{"formula": "Zn₄SbBr₅", "sg": "Pmm2", "xc": "r²SCAN+rVV10", "heat of formation [eV per atom]": -0.73}
{"formula": "SrTiO₃ (strontium titanate)", "sg": "R3̄c", "xc": "hybrid DFT (HSE06)", "calculated minimum direct band gap [eV]": 3.40, "crystallographic density Dx [g/cm^3]": 5.16, "E_hull (compound itself excluded from the hull) [meV atom⁻¹]": -35, "experiment": "SrTiO3 (Pm-3m): density 5118 kg/m³ (single crystal); SrTiO3 (cubic perovskite, Pm-3m): smallest direct gap 3.75 eV (Γ-Γ)"}
{"formula": "CsCo2NbO6", "sg": "C2/m", "xc": "r²SCAN+rVV10", "crystallographic density Dx [g/cm^3]": 4.80, "E_hull (compound itself excluded from the hull) [meV atom⁻¹]": 104, "energy of cohesion [eV per atom]": 5.44}
{"formula": "Hf₂ZrC₃", "sg": "P3̄m1", "case": "(101̄0) face, 5.7 Å thick film", "xc": "r²SCAN+rVV10", "electronic density of states near the Fermi level (within about 0.2 eV) [states/eV per atom]": 0.647}
{"formula": "zinc-blende aluminum arsenide", "sg": "F4̄3m", "xc": "DFT (PBEsol)", "lattice thermal conductivity (κxx + κyy + κzz)/3 at room temperature [W/(m K)]": 73.40, "κl,avg (300 K, no isotope scattering) [W/(m K)]": 73.40, "experiment": "thermal conductivity 84 W/(m K) (bulk, approximate value)"}
{"formula": "Ga₃Al₂SbAs₄", "sg": "Cm", "xc": "r²SCAN+rVV10", "average effective mass of the heavier carrier [m_e]": 0.29}
{"formula": "MoS2, doped with 10^18 cm⁻³ P, grown at 635 °C with anion share 0.65", "xc": "VASP (PBEsol with hybrid band edges)", "remark": "an upper limit", "log₁₀ of the charge carried by compensating defects in e per cm³": 12}
{"formula": "SnGeSi2O8", "sg": "P1", "case": "+2.4% biaxial strain in the (001) plane", "xc": "DFT (PBE)", "remark": "doubtful", "hole effective mass mh* harmonically averaged over directions [m_e]": 3.148}